Simulation summary

compound; symmetry; theory; remark; result
Y3Ge4; Cmcm; DFT (r2SCAN); metallic, and in good metals electrons carry most of the heat; "B/G ratio 1.50; longitudinal sound velocity 5.04 km/s; shear wave velocity 3.00 km/s; average acoustic velocity 3.32 km/s; T_Debye 352 K; κ_min 0.78 W m-1 K-1"
Zr5Sn3O; P63/mcm; DFT (PBEsol); -; "mean surface energy of the equilibrium morphology 1.629 J m⁻²; largest {hkl} Wulff area fraction 37 %; equilibrium morphology flatness 1.15; elongation of the Wulff shape 1; particle sphericity from the Wulff construction 0.97; E_f of a 5 nm nanoparticle -0.898 eV/atom"